Computed values

- Na5AmO6 (space group C2/m): r²SCAN phonon cut-off frequency ν_max 672 cm-1, maximum ω_LO(Γ) 672 cm-1, arithmetic mean of the phonon frequencies 297 cm-1, Debye temperature from the first moment of the phonon density of states 570 K, largest phonon band gap 37 cm-1, zero-point energy (ZPE) 55.3 meV atom⁻¹
- Mn4RhS8 (space group C2/m): r²SCAN vib. free energy (50 K) 42 meV atom⁻¹, vib. free energy (100 K) 40 meV atom⁻¹, vib. free energy (200 K) 27 meV atom⁻¹, vib. free energy (298 K) 5 meV atom⁻¹, vib. free energy (600 K) -105 meV atom⁻¹, vib. free energy (1000 K) -310 meV atom⁻¹